AgBr4Np (P2/m) by r2SCAN+rVV10 → in-plane hole mass 1.4 mₑ, valence band DOS mass 4.2 mₑ, valence-band effective DOS at 300 K 2.1e+20 cm^-3, separation of the two highest valence bands in the VBM spin channel 0.03 eV, E_VBM − E_VBM(opposite spin) 0.90 eV